First-principles data

## clinopyroxene MgCaGe2O6
DFT (r2SCAN) results
shear modulus of elasticity: 59 GPa
elastic modulus (E): 149 GPa

## Cu4SrF12 (Im-3)
DFT (r2SCAN) results
shear modulus of elasticity: 43.8 GPa
elastic modulus (E): 98.2 GPa
Poisson's ratio: 0.12
density: 4.24 g/cm³
bulk modulus −V(∂P/∂V): 43.3 GPa
universal elastic anisotropy (A_U): 0.29

## AlGa3Zr3 (C2/m)
DFT (r2SCAN) results
shear modulus of elasticity: 77.3 GPa
elastic modulus (E): 191 GPa
Poisson's ratio: 0.24
density: 6.51 g/cm³
bulk modulus −V(∂P/∂V): 120 GPa
universal elastic anisotropy (A_U): 0.46

## SmOBr (P4/nmm)
r2SCAN+rVV10 results
shear modulus of elasticity: 28.9 GPa
elastic modulus (E): 69.8 GPa
Poisson's ratio: 0.21
density: 6.66 g/cm³
bulk modulus −V(∂P/∂V): 20.2 GPa
universal elastic anisotropy (A_U): 6.4
observed: density 6.616 g/cm³

## BaCsSb (P-62m)
DFT (r2SCAN) results
shear modulus of elasticity: 9 GPa
elastic modulus (E): 24 GPa

## CaPtSn2 (Cmcm)
DFT (r2SCAN) results
shear modulus of elasticity: 28.3 GPa
elastic modulus (E): 75.1 GPa
Poisson's ratio: 0.33
density: 8.48 g/cm³
bulk modulus −V(∂P/∂V): 69.8 GPa
universal elastic anisotropy (A_U): 1.3

## HfRu3Al2 (P4/mmm)
DFT (r2SCAN) results
shear modulus of elasticity: 106 GPa
elastic modulus (E): 272 GPa
Poisson's ratio: 0.29
density: 10.2 g/cm³
bulk modulus −V(∂P/∂V): 213 GPa
universal elastic anisotropy (A_U): 0.09

## TiLi2Cs2Te4 (C222)
r2SCAN+rVV10 results
shear modulus of elasticity: 10.0 GPa
elastic modulus (E): 24.9 GPa
Poisson's ratio: 0.24
density: 4.31 g/cm³
bulk modulus −V(∂P/∂V): 16.2 GPa
universal elastic anisotropy (A_U): 0.31

## Ca3Si9B36C (R3m)
DFT (r2SCAN) results
shear modulus of elasticity: 156 GPa
elastic modulus (E): 357 GPa
Poisson's ratio: 0.15
density: 2.61 g/cm³
bulk modulus −V(∂P/∂V): 168 GPa
universal elastic anisotropy (A_U): 0.12

## Pd2CaSi2 (I4/mmm)
DFT (r2SCAN) results
shear modulus of elasticity: 46.6 GPa
elastic modulus (E): 123 GPa
Poisson's ratio: 0.32
density: 5.91 g/cm³
bulk modulus −V(∂P/∂V): 114 GPa
universal elastic anisotropy (A_U): 0.26

## YFe5Al7 (Imm2)
DFT (r2SCAN) results
shear modulus of elasticity: 86 GPa
elastic modulus (E): 208 GPa

## Au2(Se6)(AsF6)2 (P-1)
r2SCAN+rVV10 results
shear modulus of elasticity: 10.6 GPa
elastic modulus (E): 28.3 GPa
Poisson's ratio: 0.34
density: 5.57 g/cm³
bulk modulus −V(∂P/∂V): 27.1 GPa
universal elastic anisotropy (A_U): 4.3

## PdNi2MnN (P4/mmm)
DFT (r2SCAN) results
shear modulus of elasticity: 81.5 GPa
elastic modulus (E): 215 GPa
Poisson's ratio: 0.32
density: 8.62 g/cm³
bulk modulus −V(∂P/∂V): 196 GPa
universal elastic anisotropy (A_U): 0.12

## NiCaPN (P4/nmm)
DFT (r2SCAN) results
shear modulus of elasticity: 72.7 GPa
elastic modulus (E): 184 GPa
Poisson's ratio: 0.27
density: 4.44 g/cm³
bulk modulus −V(∂P/∂V): 130 GPa
universal elastic anisotropy (A_U): 0.18

## ordered ZnSe0.75S0.25 (R3m)
DFT (r2SCAN) results
shear modulus of elasticity: 31.3 GPa
elastic modulus (E): 81.3 GPa
Poisson's ratio: 0.30
density: 5.02 g/cm³
bulk modulus −V(∂P/∂V): 68.1 GPa
universal elastic anisotropy (A_U): 0.83

## TaVMn2 (Fm-3m)
DFT (r2SCAN) results
shear modulus of elasticity: 121 GPa
elastic modulus (E): 313 GPa